DFT results

Zn3Hg2MgS6 in P3m1 by optPBE-vdW -> hole effective mass mh* harmonically averaged over directions 0.429 m₀
TaYO4 in P-4m2, under 7.5 GPa by DFT-PBEsol -> hole effective mass mh* harmonically averaged over directions 1.310 m₀